DFT results

DFT (r2SCAN) gives YMgGaGe2 in P3m1, no. 156 a states at the Fermi level of 0.12 per eV per atom.
hybrid DFT (HSE06) predicts that La7CoBr12 in R-3, no. 148 has a theoretical least direct gap of 0.58 eV.